Computed values

Crystal, Space group, Functional, Result
Ta2CoNi4, C2/m, r2SCAN, unit cell volume 174.0 Å³; number of atoms in the cell 14
CuAgCdSiSe₂Te₂, No. 5, HSE06, unit cell volume 432.1 Å³; number of formula units Z 2
AuLaO₂, No. 194, PET-MAD-S 1.6 (machine-learned potential), unit cell volume 129.0 Å³; number of atoms in the cell 8
ScZr2N, Cmmm, r²SCAN+SOC, unit cell volume (8 atoms) 146.2 Å³
VTaO4, Cmc21, MACE-MPA-0 (machine-learned potential), unit cell volume 299.0 Å³; number of atoms in the cell 24; volume per atom 12.46 Å³
Janus SnSSe, No. 156, MACE-MPA-0+D3(BJ) (machine-learned potential), unit cell volume (3 atoms) 71.98 Å³
MgCuO₂, No. 123, r2SCAN, unit cell volume (4 atoms) 36.81 Å³; volume per atom 9.204 Å³
ZrTi₃N₄O₂, No. 8, HSE06, unit cell volume 229.4 Å³; number of formula units Z 2
In3S4, Fd-3m, rMS-RPBEl, unit cell volume 1394 Å³; number of atoms in the cell 56; volume per atom 24.89 Å³
B2 ScPt, Pm-3m, PBEsol, unit cell volume 34.64 Å³; number of atoms in the cell 2
V₈O₇F₂, No. 164, r²SCAN+rVV10, unit cell volume 170.5 Å³; number of formula units Z 1
Sc₃SiTe₂, No. 71, N12, unit cell volume 267.4 Å³; number of formula units Z 2
MoCrPt₆, No. 123, MACE-MPA-0 (machine-learned potential), unit cell volume (Z = 1) 123.3 Å³; volume per atom 15.41 Å³
PtGa₁₅Ge₄Sb₈Te₄, No. 8, r²SCAN+rVV10, unit cell volume 1736 Å³; number of atoms in the cell 64
B1 YN, -, PBEsol, unit cell volume 114.5 Å³; number of atoms in the cell 8
SrCaAg₂Cu₂Si₄, No. 21, PBEsol, unit cell volume 354.4 Å³; number of atoms in the cell 20
Pd₆Al₅, No. 71, PET-OMat-S (machine-learned potential), unit cell volume (22 atoms) 334.7 Å³
NaNi₂H₃S₂O₁₀, No. 12, r²SCAN+U, unit cell volume 352.4 Å³; number of atoms in the cell 36
Ca5Mg, P-6m2, MS1, unit cell volume 247.5 Å³; number of formula units Z 1; volume per atom 41.25 Å³
CaMgPt₂Al, No. 119, optPBE-vdW, unit cell volume 199.6 Å³; number of formula units Z 2
MnFePt3Ni3, C2/m, HSE06, unit cell volume (16 atoms) 217.7 Å³
wurtzite GaN, P63mc, r2SCAN, unit cell volume 45.73 Å³; number of atoms in the cell 4
Al₂Se₃, No. 11, r²SCAN+rVV10, unit cell volume 523.6 Å³; number of formula units Z 4; volume per atom 26.18 Å³
Hf2O, P-3m1, r2SCAN, unit cell volume 45.90 Å³; number of atoms in the cell 3
HfPd₂O₆, No. 162, LDA, unit cell volume 96.80 Å³; number of atoms in the cell 9
VTiN₂, No. 164, PBEsol, unit cell volume (4 atoms) 36.38 Å³
AgSn₁₅Te₁₆, No. 229, r²SCAN+rVV10, unit cell volume 1989 Å³; number of formula units Z 2
W5Mo3, R32, PET-OMat-S (machine-learned potential), unit cell volume (hexagonal axes) 390.6 Å³; number of atoms in the cell 24
KLa₂NbO₆, No. 146, MACE-MPA-0 (machine-learned potential), unit cell volume (hexagonal axes) 504.8 Å³; number of atoms in the cell 30; volume per atom 16.83 Å³
Nb₂SeS₂, No. 15, r²SCAN+rVV10, unit cell volume (Z = 8) 763.6 Å³; volume per atom 19.09 Å³
Mn₂Ni₂Sb, No. 156, r2SCAN, unit cell volume 76.35 Å³; number of formula units Z 1; volume per atom 15.27 Å³
CaSc2Ru, P4/mmm, r2SCAN, unit cell volume 96.32 Å³; number of formula units Z 1